- Rb3NdTm2Te6 in C2/m: r2SCAN+rVV10 (remark: 4f levels left out) energy above hull 2 meV/atom, density 5.65 g/cm³
- CsLaFeZr6Cl18 in P-31c: r2SCAN+rVV10 bulk over shear modulus 1.95, longitudinal sound speed 3.23 km/s, transverse sound speed 1.78 km/s, mean sound speed 1.98 km/s, Debye temperature 197 K, minimum lattice thermal conductivity 0.42 W/(m K)
- orthorhombic CdTiAlGa in Pmmm, (1,1) superlattice: HSE06 transverse speed of sound in a polycrystal 3.158 km/s, elastic Debye temperature 407.8 K
- rhombohedral CdGaAsS in R3m, neutral vacant S site, sulfur chemical potential at its upper limit: r2SCAN formation energy 2.81 eV
- monoclinic Co(AsF<sub>3</sub>)<sub>2</sub>(AsF<sub>6</sub>)<sub>2</sub> in P2<sub>1</sub>/c: r2SCAN+U+rVV10 elastic constant (C11) 51.3 GPa, elastic constant (C12) 10.7 GPa, elastic constant (C13) 10.9 GPa, elastic constant (C22) 28.4 GPa, elastic constant (C23) 11.5 GPa, elastic constant (C33) 48.8 GPa
- CrPO5 in P4/n: HISS largest spin moment on one atom 1.005 μB
- monoclinic Ba<sub>8</sub>PtAu<sub>2</sub> in C2/m: r2SCAN states at the Fermi level 0.99 per eV per atom
- tetragonal LiSr<sub>2</sub>NSe in P4/mmm: CAM-B3LYP calculated smallest direct gap 4.131 eV, median energy of the optical transitions 9.324 eV
- Mn<sub>3</sub>YB<sub>2</sub> in No. 191: r2SCAN field gradient Vzz (Y) 4.84 ×10²¹ V/m², field gradient's asymmetry (Y) 0.00, field gradient Vzz (Mn) -5.52 ×10²¹ V/m², field gradient's asymmetry (Mn) 0.26, quadrupole coupling size (Mn) 44.0 MHz, highest NQR line (Mn) 13.0 MHz
- triclinic Mn<sub>2</sub>RuIr<sub>6</sub> in P-1: r2SCAN volume 13.9 Å³/atom
- Sc5Ni2Bi in I4/mcm, no spin: r2SCAN density 5.60 g/cm³, cohesive energy 4.44 eV/atom, states at Fermi level 1.153 per eV per atom
- 211 MAX phase Nb<sub>2</sub>AlC, dilute Si impurity: r2SCAN (remark: it replaces Al) heat of solution at saturation 0.90 eV, change of volume -0.9 Å³ per solute atom
- C6H10CoO6 in C2/c: r2SCAN+U+rVV10 distance to the next valence band of its spin 0.03 eV
- 4H SiC(10-10) on Ca<sub>2</sub>Sn(100) (Pnma): r2SCAN+rVV10 work of separation 1.89 J/m², shortest distance across 2.39 Å, interface dipole 2.25 eV
- monoclinic Bi<sub>2</sub>O<sub>2</sub>Se in C2/c, F substitutional on Se, at the chemical potential limit most favorable to the defect: r2SCAN+rVV10 with HSE06 band edges formation energy with Fermi level in mid gap -0.03 eV
- Cu2Ti3Sb(PO4)6 in R3: r2SCAN+U energy above hull 43 meV/atom, density 3.52 g/cm³, formation energy with spin-orbit coupling -2.443 eV/atom
- monoclinic Li<sub>3</sub>Mn<sub>5</sub>Ni<sub>5</sub>Ge<sub>5</sub> in C2: r2SCAN bulk modulus 110 GPa
- Pt2SnO6 in C2/m, at 300 K: r2SCAN+rVV10 cubic forces at classical thermal displacements percent of harmonic 12, four phonon percent of heat carrying phonons scattering 5, tunnelling percent of conductivity 0.00
- amorphous O-In (40 at.% In, balance O), S substitutional on O, arithmetic mean over sites: HSE06 (remark: this method failed its lab check; a learned potential made the glass) effective correlation energy U (charge +1) -1.52 eV
- orthorhombic Ta<sub>2</sub>Pt<sub>3</sub>S<sub>8</sub> in Pbam, at T = 600 K: r2SCAN cubic forces at classical thermal displacements percent of harmonic 21, four phonon percent of heat carrying phonons scattering 11, tunnelling percent of conductivity 2
- CaMg3(CO3)4 in R32, neutral C vacancy, site 9e at 0.46 0 0.5, C-rich: r2SCAN change of net moment 0.0 μB
- Nb<sub>2</sub>C(0001) (anti-CdI2 type) with a Ti(0001) overlayer: r2SCAN+rVV10 (remark: this method failed its lab check) work of separation 4.66 J/m², work of adhesion (at most twice the metal's surface energy) 4.66 J/m²
- hexagonal Hf<sub>6</sub>SiBi<sub>2</sub> in P-62m: r2SCAN plasma frequency 2.01 eV, rms Fermi velocity 2.66 ×10⁵ m/s, resistivity times mean free path 34.5 ×10⁻¹⁶ Ω m², lowest plasma frequency 1.99 eV, highest plasma frequency 2.04 eV, resistivity times mean free path along best axis 34.2 ×10⁻¹⁶ Ω m²
- tetragonal LaRhP in I4<sub>1</sub>md, Sr substitutional on La, 1-in-10 replacement: r2SCAN+SOC density of states within about 0.4 eV of the Fermi level 0.549 states/eV per atom
- CuRhO<sub>2</sub>(01-12) (R-3m) with an AgInS<sub>2</sub>(101) (I-42d) overlayer: r2SCAN+rVV10 with HSE06 band edges valence offset (film less substrate) 0.183 eV, conduction offset (film less substrate) -0.654 eV
- orthorhombic V<sub>5</sub>Pb in Cmmm: PBEsol lowest optical phonon at the zone centre (negative if imaginary) 110.5 cm⁻¹
- HgBeTe2 in No. 8: r2SCAN and r2SCAN+rVV10 (remark: signs depend on the cell's orientation) Pockels coefficient (r53) 3.30 pm/V, Pockels coefficient (r33) -3.06 pm/V, Pockels coefficient (r51) -3.04 pm/V, Pockels coefficient (r13) -1.63 pm/V
- rhombohedral Na<sub>6</sub>WO<sub>6</sub> in R-3, at T = 600 K: r2SCAN frequency below which heat is carried in 100 nm grains (50%) 72 cm-1, frequency below which heat is carried in 100 nm grains (90%) 257 cm-1
- monoclinic Na<sub>2</sub>TeO<sub>3</sub> in P2<sub>1</sub>/c, holes: HSE06 with spin–orbit coupling highest power factor over relaxation time (300 K) 6.8 ×10¹⁰ W/(m K² s), highest power factor over relaxation time (600 K) 14 ×10¹⁰ W/(m K² s), highest power factor over relaxation time (900 K) 20 ×10¹⁰ W/(m K² s)
- orthorhombic CdC<sub>10</sub>N<sub>2</sub>H<sub>8</sub>I<sub>2</sub> in Cmmm: r2SCAN+rVV10 calculated band gap 1.88 eV
- cubic MgRhAgIn in F-43m: r2SCAN (remark: metallic, and in good metals electrons carry most of the heat) bulk over shear modulus 3.43, longitudinal sound speed 4.33 km/s, transverse sound speed 1.99 km/s, mean sound speed 2.24 km/s, Debye temperature 259 K, minimum lattice thermal conductivity 0.70 W/(m K)
- triclinic Ag<sub>5</sub>HgCl<sub>12</sub> in P-1: r2SCAN+rVV10 energy above hull 18 meV/atom, cohesive energy 2.40 eV/atom, density 4.41 g/cm³, formation energy with spin-orbit coupling -0.601 eV/atom